Calculated properties

## BiBO3 (space group R3m)
r²SCAN results
energy gain from the polar distortion: 0.6 meV atom⁻¹
polarization switching barrier: 9.7 meV atom⁻¹

## MoO3·H2O (space group P1)
r²SCAN+D4 results
energy gain from the polar distortion: 28.8 meV atom⁻¹

## CsPbF3 (space group R3c)
r²SCAN results
energy gain from the polar distortion: 4.8 meV atom⁻¹
polarization switching barrier: 4.8 meV atom⁻¹

## PbSnF4 (space group Aem2)
r²SCAN+rVV10, an upper bound results
energy gain from the polar distortion: 2.4 meV atom⁻¹
polarization switching barrier: 2.4 meV atom⁻¹

## LuAgZnS3 (space group R3m)
r²SCAN results
energy gain from the polar distortion: 1.3 meV atom⁻¹
polarization switching barrier: 3.2 meV atom⁻¹

## NbOBr2 (space group C2)
r²SCAN+rVV10 results
energy gain from the polar distortion: 2.1 meV atom⁻¹
polarization switching barrier: 2.1 meV atom⁻¹

## CsLaGeTe4 (space group P21)
r²SCAN results
energy gain from the polar distortion: 13.8 meV atom⁻¹

## WOSBr (space group C2)
r²SCAN+rVV10 results
energy gain from the polar distortion: 2.0 meV atom⁻¹
polarization switching barrier: 2.0 meV atom⁻¹

## ScO(OH) (space group Cmc21)
r²SCAN+D4 results
energy gain from the polar distortion: 44.8 meV atom⁻¹
polarization switching barrier: 44.8 meV atom⁻¹